Simulation summary

At the PBE0 level, 2-MnP4 (space group P-1) shows a spin moment of Mn of 0.00 μB.